DFT results

Within r2SCAN meta-GGA, tetragonal NaLiAl2Te4 (space group #82) is found to have a density of 3.81 g/cm³, an energy above competing phases of 15 meV/atom and a cohesive energy of 3.20 eV/atom.
Within vdW-DF-cx, a sheet of TiSSe (two layers, turned 180°, Se over Se) is found to have a density of states within about 0.2 eV of the Fermi level of 0.253 states/eV per atom and a binding energy of the two layers of 0.372 J/m².
orthorhombic stannous fluoride was studied in vdW-DF-cx, where its density equals 5.01 g/cm³. As measured, SnF2 (monoclinic, C2/c) has a density of 4.85 g/cm³.
Within r2SCAN meta-GGA, tetragonal CuAu5 (space group #123) is found to have an energy of formation of -0.02 eV per atom.
Within r2SCAN meta-GGA, tetragonal TaSiS (space group #129) is found to have a volume of 15.6 Å³ per atom.
Within DFT (PBEsol), trigonal MgCdHgSe3 (space group #156) (+1.6% (11-20) biaxial strain, out-of-plane dimension fixed) is found to have an energy relative to the unstrained cell of 4.512 meV/atom and a mean in-plane stress, positive in tension of 1.691 GPa.
Within DD-r2SCANH, αII-vanadyl phosphate is found to have a theoretical band gap of 4.43 eV.
Within r2SCAN meta-GGA, carbon substituting for nitrogen (CN) (next to 1 Nb and 4 Ta) in hexagonal Ta5NbN6 (space group #189) (dopant: C, 5.56%) is found to have a lattice constant a of 5.216 Å, a lattice constant c of 5.824 Å, a mean distance from the doped site to its 5 nearest neighbours of 2.138 Å and a change in volume per atom of 0.291 %.
Zn3In2Te6 (space group P3m1) was studied in PBEsol+D4, where its theoretical band gap equals 0.00 eV.
L12 TiNi3 was studied in r2SCAN meta-GGA, where its bulk modulus equals 213 GPa.
The (001) surface of ZnSnO3 (space group C2/m) (11.8 Å film) was studied in HSE06@PBE, where its surface ionization energy equals 9.14 eV.
rutile tin dioxide (space group #136) (under 3 GPa pressure) was studied in PBE+SOC, where its hole mass (harmonic mean over directions) equals 1.400 m_e.
Within PW91+SOC, rhombohedral InGaAs2 (space group #166) is found to have a density of states within about 0.2 eV of the Fermi level of 0.561 states/eV per atom and a mean Fermi velocity of 7.381 10⁵ m/s.
Within r2SCAN+rVV10, Al3AsSe2S (space group Amm2) is found to have an energy of formation of -0.93 eV per atom.
Within HSE06@PBE, cubic aluminum arsenide (fixed GaAs cell) is found to have a theoretical smallest direct gap of 2.733 eV. Measurements on unstrained AlAs (F-43m) find a smallest direct gap of 3.02 eV (298 K, at zone centre).
Within r2SCAN meta-GGA, orthorhombic V2As (space group #59) (spin-paired calculation) is found to have a density of 7.08 g/cm³, a cohesive energy of 4.59 eV/atom and a states at Fermi level of 0.945 per eV per atom. Experimentally, V2As (phase not stated) has a density of 6.39 g/cm³.